Computed values

potassium mercury chromium fluoride (KHgCrF6) [P-31c] was studied in r2SCAN+U, where its average spin moment per Cr atom including induced moments equals 3 μ_B.
Within r2SCAN meta-GGA, strontium scandium gallium sulfide (Sr2ScGaS5) [Cmc21] (remark: signs depend on the cell's orientation) is found to have an electro-optical coefficient r42 of -1.58 pm/V, an electro-optical coefficient r23 of -1.31 pm/V, an electro-optical coefficient r13 of 1.21 pm/V, an electro-optical coefficient r51 of 1.07 pm/V and an electro-optical coefficient r33 of -0.92 pm/V.
Within r2SCAN+rVV10, Th (111) [Fm-3m]/Sc5Si3 (0001) [P63/mcm] is found to have a work of separation (WoS) of 2.36 J/m², a shortest distance across the interface of 2.95 Å and a ΔΦ (Th relative to Sc5Si3) of -0.36 eV.
Within r2SCAN+rVV10, Mo2CrTe4Se2 [R3m] is found to have a DOS at the Fermi level (SOC included) of 0.24 per eV per atom.
Within r2SCAN meta-GGA, SrGeO3 [P-1] (remark: without LO-TO splitting) is found to have a highest phonon wavenumber at q = 0 (without LO–TO splitting) of 850 cm⁻¹.
Within DD-RSH-CAM, interstitial H in MgCd3S4 [P-43m] is found to have a transition level ε(+/−) measured from the VBM of 2.75 eV and a transition level ε(+/−) measured down from the CBM of 0.63 eV.
AcCoPH [P4/nmm] was studied in r2SCAN meta-GGA, where its cell volume per atom equals 17 Å3/atom.
Within r2SCAN meta-GGA, AlBeNa3Si2O8 [P21212] (at 300 K) is found to have a phonon frequency at 50% of cumulative κ_lat (grain size 100 nm) of 77 cm⁻¹ and a phonon frequency at 90% of cumulative κ_lat (grain size 100 nm) of 354 cm⁻¹.
Within r2SCAN+rVV10, diindium tritelluride (In2Te3) [P61] is found to have an E_above_hull of 25 meV atom⁻¹, a crystal binding energy relative to isolated atoms of 2.96 eV per atom, a density of 5.66 g/cm^3 and a formation energy E_f calculated with spin–orbit coupling (SOC) of -0.391 eV per atom. In experiments on In2Te3 (F-43m), the cohesive energy is 2.72 eV per atom (heats of formation) and the formation enthalpy is -47.4 kcal/mol (298 K, combustion calorimetry). In experiments on In2Te3 (sphalerite, F-43m), the density is 5.8 g/cm³ (high-temperature form).
sodium cadmium chloride (Na2CdCl4) [Pbam] was studied in HSE06 hybrid DFT, where its theoretical band-gap energy equals 5.1 eV.
Within r2SCAN shifted to the HSE06 gap + SOC, YRbPo2 [R-3m] is found to have an ordinary-ray index of refraction at a wavelength of 589 nm of 3.83 and a refractive index for 589 nm light polarised parallel to the c-axis of 3.17.
Within r2SCAN meta-GGA, Cu3GaAl2Se6 [C2] is found to have a hole polaron binding energy (Fröhlich model) of 15 meV and a large-polaron binding energy for electrons of 7 meV.
the Mg2Ge (110) [Fm-3m]/CdZnTe2 (100) [P-4m2] [zincblende (110)] heterointerface was studied in r2SCAN+rVV10 with HSE06 band edges, where its valence-band edge of Mg2Ge above that of CdZnTe2 equals 0.914 eV and its conduction-band edge of Mg2Ge above that of CdZnTe2 equals -0.194 eV.
Within DFT (PBEsol), sodium silver chloride (Na2AgCl3) [Immm] (+1% biaxial strain in the (001) plane) is found to have a min. optical phonon freq. at Γ (imag. as negative) of 50.66 cm⁻¹.
intermetallic LaAu4Zn3 [P4/mmm] was studied in HSE06 hybrid DFT, where its theoretical band-gap energy equals 0.0 eV.
La2ScIr4Sb3 [P-4m2] was studied in r2SCAN meta-GGA, where its reflection dip wavelength λ_dip equals 720 nm and its reflectivity at the dip equals 41 %.